Computed values

* cubic aluminum antimonide: WC cell volume 236.2 Å³, number of formula units Z 4
* monoclinic InSc3Sr2O8 in Cm: r²SCAN cell volume (Z = 2) 358.1 Å³
* BaZrN2 in R-3m: BEEF-vdW cell volume (hexagonal axes, 12 atoms) 194.1 Å³, volume per atom 16.17 Å³
* D022 vanadium trialuminide: r2SCAN+D3(BJ)-ATM cell volume 114.2 Å³, number of atoms in the cell 8
* monoclinic lutetium pyrogermanate in C2/m: HSE cell volume (Z = 2) 300.5 Å³
* orthorhombic NbOS in Cmmm: MACE-MPA-0 (machine-learned potential) cell volume (Z = 4) 191.2 Å³
* monoclinic Sb4S4I3Cl in Cm: r2SCAN+D3(BJ) cell volume 725.7 Å³, number of formula units Z 2, volume per atom 30.24 Å³
* Sr6ZnH12Br2 in P-3: r²SCAN cell volume (21 atoms) 319.4 Å³, volume per atom 15.21 Å³
* antifluorite sodium telluride: r2SCAN-L cell volume (12 atoms) 379.0 Å³
* hexagonal TaPbSe2 in P-6m2: BEEF-vdW cell volume (4 atoms) 101.4 Å³, volume per atom 25.34 Å³
* HfMoPtS6 in P3m1: BEEF-vdW cell volume (9 atoms) 196.4 Å³
* trigonal GaScCu2O4 in P-3m1: BLYP cell volume (Z = 1) 101.4 Å³, volume per atom 12.67 Å³